DFT results

compound  space group  method  remark  result
CsCl-type MgY  -  PBEsol  doubtful  dimensionless electron–phonon coupling λel-ph 0.538
rock-salt ScSe  Fm-3m  PBEsol  doubtful  dimensionless electron–phonon coupling λel-ph 1.106; electron MFP at room temperature 2.033 nm